When Cs2NaIrCl6 [Fm-3m] is calculated with r2SCAN+D3(BJ) (remark: without LO-TO splitting), the highest-frequency Γ mode without LO–TO splitting is 334 1/cm.